DFT results

Crystal	Space group	Method	Result
Au7Ag	No. 47	PBE+D3(BJ)+SOC	volume of the conventional unit cell (8 atoms) 136.5 Å³
CeTeCl	No. 129	hybrid DFT (HSE06)	volume of the conventional unit cell 165.3 Å³; number of atoms in the cell 6
W3Nb	No. 221	DFT (LDA)	volume of the conventional unit cell (Z = 1) 64.70 Å³
AgNb2Te4	No. 6	r²SCAN+rVV10	volume of the conventional unit cell 181.2 Å³; number of formula units Z 1